r2SCAN+rVV10 run on defect chalcopyrite CdGa2Se4 finished: E_form = -0.73 eV/atom
optB86b-vdW run on trigonal InGaS3 (space group No. 164) finished: E_form = -0.63 eV/atom
r2SCAN+rVV10 run on rhombohedral Tl2Hf(BO3)2 (space group No. 166) finished: E_form = -2.50 eV/atom
DFT-r2SCAN run on tetragonal Ta5As4 (space group No. 87) finished: E_form = -0.60 eV/atom
DFT-PBE run on monoclinic Lu3O3(BO3) (space group No. 12) finished: E_form = -3.18 eV/atom
RPBE run on CaAl2Ge2 (space group P-3m1) (remark: doubtful: it includes the strain energy of another functional's geometry) finished: E_form = -0.35 eV/atom
DFT-HSE06 run on K2Hg3Se4 (space group C222) finished: E_form = -0.60 eV/atom
DFT-HSE06 run on trigonal KSnGeH (space group No. 156) finished: E_form = -0.12 eV/atom
DFT-r2SCAN run on triclinic In3S5 (space group No. 2) finished: E_form = -0.62 eV/atom
r2SCAN+rVV10 run on orthorhombic NaB3O5 (space group No. 56), no spin finished: E_form = -2.56 eV/atom [experiment: Na2B6O10 (phase not stated): formation enthalpy = -4580.6 kJ/mol]
DFT-r2SCAN run on orthorhombic Y2O2S (space group No. 62) finished: E_form = -3.42 eV/atom
DFT-r2SCAN run on orthorhombic Cu8P (space group No. 63) finished: E_form = 0.02 eV/atom
DFT (LDA) run on orthorhombic CaZrO3 (space group No. 74) (remark: doubtful: it includes the strain energy of another functional's geometry) finished: E_form = -3.64 eV/atom [experiment: CaZrO3 (perovskite, Pnma): formation enthalpy = -1766.9 kJ/mol, or -3.6625 eV/atom (298.15 K)]
DFT-r2SCAN run on LiV2Cl6 (space group Pnn2) finished: E_form = -1.77 eV/atom
DFT-PBEsol run on trigonal BAlPSb (space group No. 156) finished: E_form = -0.05 eV/atom
DFT-r2SCAN run on tetragonal PtCuBe2 (space group No. 123) finished: E_form = -0.42 eV/atom
DFT-r2SCAN run on ReC2 (space group P63/mmc) finished: E_form = 1.38 eV/atom
r2SCAN+rVV10 run on monoclinic LiBeN (space group No. 14) finished: E_form = -0.98 eV/atom
DFT-r2SCAN run on hexagonal LiRe2 (space group No. 194) finished: E_form = 0.24 eV/atom
DFT-HSE06 run on tetragonal NaLaTi2O6 (space group No. 121) finished: E_form = -3.16 eV/atom
DFT-r2SCAN run on hexagonal Ba2AuPF2 (space group No. 194) finished: E_form = -2.58 eV/atom
DFT-r2SCAN run on Li2CaBeF6 (space group Cmc21) finished: E_form = -3.55 eV/atom
r2SCAN+D4 run on monoclinic ordered NbI3.5Br0.5 (space group No. 9) finished: E_form = -0.65 eV/atom
r2SCAN+U run on tetragonal Cs13Fe4O17 (space group No. 79) finished: E_form = -1.44 eV/atom
r2SCAN+rVV10 run on trigonal CrVAsBr2 (space group No. 164) finished: E_form = -0.86 eV/atom
DFT-r2SCAN run on orthorhombic CaAg2GeS4 (space group No. 23) finished: E_form = -0.82 eV/atom
r2SCANh run on O3-type NaFeO2 finished: E_form = -1.85 eV/atom [experiment: formation enthalpy = -698 kJ/mol (trigonal, 298 K)]
DFT-PBE run on tetragonal TbRu2Si2 (space group No. 139) finished: E_form = -0.90 eV/atom
DFT-HSE06 run on rhombohedral Ca3SiO (space group No. 166) finished: E_form = -1.47 eV/atom
HSE06+D3 run on monoclinic Mo2(OH)Cl5 (space group No. 6) finished: E_form = -1.14 eV/atom
r2SCAN+U run on orthorhombic Mn2MoO2(BO3) (space group No. 55) finished: E_form = -2.23 eV/atom
PBE+D3 run on monoclinic BiCl (space group No. 12) finished: E_form = -0.71 eV/atom [experiment: BiCl (phase not stated): formation enthalpy = -131 kJ/mol (298 K)]